First-principles data

- Dy3NiPd2 (space group P21/m, no. 11): DFT-PBE unit cell volume 258.8 Å³, number of formula units Z 2
- Bi6CeO12 (space group P1, no. 1): r2SCANh cell volume 296.0 Å³, number of atoms in the cell 19
- Bi5As4Te (space group Immm): SevenNet-l3i5 (machine-learned potential) volume of the conventional unit cell 575.3 Å³, number of formula units Z 2
- Al2N5Sc3 (space group C2/m, no. 12): r2SCAN-L unit cell volume 203.6 Å³, number of formula units Z 2, volume per atom 10.18 Å³
- BaSn3Te4 (space group Cmmm): DFT-PBEsol conventional cell volume 543.3 Å³, number of atoms in the cell 16
- AsS2Sc3 (space group C2/m, no. 12): HSE03 cell volume V (12 atoms) 221.8 Å³, volume per atom 18.49 Å³
- I6InPa (space group C2/m, no. 12): r2SCAN+rVV10 cell volume V (Z = 2) 723.0 Å³, volume per atom 45.19 Å³
- LiLu2O6Ta (space group P21/c, no. 14): MACE-MPA-0 (machine-learned potential) unit-cell volume 240.7 Å³, number of formula units Z 2